{"compound": "RbV5Se8", "space_group": "C2/m", "method": "r²SCAN", "Rb 4p orbital occupancy per atom": 6.0, "occupied Rb 4p band center relative to the Fermi level [eV]": -11.77, "V 3d orbital occupancy per atom": 3.7, "occupied V 3d band center relative to the Fermi level [eV]": -2.07, "Se 4p orbital occupancy per atom": 4.7, "occupied Se 4p band center relative to the Fermi level [eV]": -3.37}
{"compound": "C30H22F10N2O4", "space_group": "P-1", "method": "r²SCAN+rVV10", "C 2p orbital occupancy per atom": 2.6, "band center ε_2p − E_VBM of occupied C states [eV]": -5.01, "H 1s orbital occupancy per atom": 0.6, "band center ε_1s − E_VBM of occupied H states [eV]": -5.22, "O 2p orbital occupancy per atom": 4.7, "band center ε_2p − E_VBM of occupied O states [eV]": -4.51}
{"compound": "Pr2(C2O4)3·6H2O", "space_group": "P2_1/c", "method": "r²SCAN+rVV10", "O 2p orbital occupancy per atom": 4.8, "band center ε_2p − E_VBM of occupied O states [eV]": -3.22}
{"compound": "CoSnAs", "space_group": "Pmn2_1", "method": "r²SCAN", "As 4s orbital occupancy per atom": 1.7, "occupied As 4s band center relative to the Fermi level [eV]": -10.94, "As 4p orbital occupancy per atom": 3.5, "occupied As 4p band center relative to the Fermi level [eV]": -3.37}
{"compound": "C14H11BrN2O4", "space_group": "P-1", "method": "r²SCAN+rVV10", "C 2p orbital occupancy per atom": 2.7, "band center ε_2p − E_VBM of occupied C states [eV]": -5.28, "H 1s orbital occupancy per atom": 0.7, "band center ε_1s − E_VBM of occupied H states [eV]": -6.10, "O 2p orbital occupancy per atom": 4.4, "band center ε_2p − E_VBM of occupied O states [eV]": -4.04}
{"compound": "BaF3", "space_group": "Pmmn", "method": "r²SCAN", "Ba 5p orbital occupancy per atom": 5.9, "band center ε_5p − E_VBM of occupied Ba states [eV]": -8.22, "F 2p orbital occupancy per atom": 5.6, "band center ε_2p − E_VBM of occupied F states [eV]": -1.23}
{"compound": "EuTeO4", "space_group": "P2", "method": "r²SCAN", "Eu 5d orbital occupancy per atom": 0.9, "occupied Eu 5d band center relative to the Fermi level [eV]": -4.38, "Eu 4f orbital occupancy per atom": 6.5, "occupied Eu 4f band center relative to the Fermi level [eV]": -0.82, "Te 5s orbital occupancy per atom": 1.0, "occupied Te 5s band center relative to the Fermi level [eV]": -10.07}
{"compound": "BaMgZn2Ga", "space_group": "Imm2", "method": "r²SCAN", "Ba 5p orbital occupancy per atom": 6.0, "occupied Ba 5p band center relative to the Fermi level [eV]": -13.47, "Zn 3d orbital occupancy per atom": 10, "occupied Zn 3d band center relative to the Fermi level [eV]": -7.19, "Ga 4s orbital occupancy per atom": 1.7, "occupied Ga 4s band center relative to the Fermi level [eV]": -5.93}